Simulation summary

Within HSE, Co1 Cu1 F6 K2 [P4/mmm] is found to have a size of the largest magnetic moment inside any cobalt atomic sphere of 2.65 μ_B and a size of the largest magnetic moment inside any copper atomic sphere of 0.84 μ_B. Ag2Cu4F9 [C2/c] was studied in HSE, where its size of the largest magnetic moment inside any copper atomic sphere equals 0.68 μ_B. CoIrF6 [R-3] was studied in HSE, where its size of the largest magnetic moment inside any cobalt atomic sphere equals 2.64 μ_B and its size of the largest magnetic moment inside any iridium atomic sphere equals 0.54 μ_B. Within HSE, MnSn(PO4)2 [P21/m] is found to have a size of the largest magnetic moment inside any manganese atomic sphere of 4.18 μ_B.